CdHg3Zn4Se8 (P3m1) / SOGGA / volume of the unit cell (16 atoms): 403.2 Å³ / volume per atom: 25.20 Å³
TaNbC2 (P-6m2) / PET-OMat-S (machine-learned potential) / unit cell volume (4 atoms): 46.73 Å³
half-Heusler lanthanum platinum bismuthide / DFT (PBE) / unit cell volume (Z = 4): 338.3 Å³
Ba2Ir (P-3m1) / r2SCAN+rVV10 / unit cell volume: 127.0 Å³ / number of atoms in the cell: 3
GaAlF6 (R-3) / r2SCAN meta-GGA / unit cell volume (hexagonal axes, 24 atoms): 266.4 Å³
WRu8 (I4/mmm) / BEEF-vdW / conventional cell volume: 255.9 Å³ / number of formula units Z: 2 / volume per atom: 14.22 Å³
InAlPAs (R3m) / PET-OMat-S (machine-learned potential) / conventional cell volume (hexagonal axes): 298.9 Å³ / number of formula units Z: 3
Tb2NiIr (Pmc2_1) / r2SCAN meta-GGA / unit-cell volume: 166.2 Å³ / number of formula units Z: 2 / volume per atom: 20.77 Å³
otavite (cadmium carbonate) / r2SCAN+rVV10 / conventional cell volume (hexagonal axes, 30 atoms): 339.9 Å³
MoNi2 (P6/mmm) / BEEF-vdW / unit cell volume (Z = 1): 37.35 Å³
BiGaSeO6 (P312) / r2SCAN meta-GGA / unit cell volume: 108.2 Å³ / number of formula units Z: 1
Hf3Zn3N (Fd-3m) / r2SCAN meta-GGA / cell volume V: 1704 Å³ / number of formula units Z: 16